First-principles data

Formula  Space group  Functional  Result
Rb<sub>2</sub>KF<sub>6</sub>  Pm  r2SCAN  effective density of valence states at 300 K 2.3e+21 per cm³; distance to the next valence band of its spin 0.00 eV; distance to the valence top of the other spin 0.01 eV
Ag3Cr(NH3)6(CN)6·2H2O  P-1  r2SCAN+rVV10  effective density of valence states at 300 K 6e+20 per cm³; distance to the next valence band of its spin 0.75 eV; distance to the valence top of the other spin 0.00 eV
Sr<sub>3</sub>V<sub>5</sub>O<sub>12</sub>  I4<sub>1</sub>/acd  r2SCAN+U  effective density of valence states at 300 K 5.8e+20 per cm³; distance to the next valence band of its spin 0.00 eV
FeGe2O4  P4122  r2SCAN+U  effective density of valence states at 300 K 6.1e+19 per cm³; distance to the next valence band of its spin 0.00 eV; distance to the valence top of the other spin 0.11 eV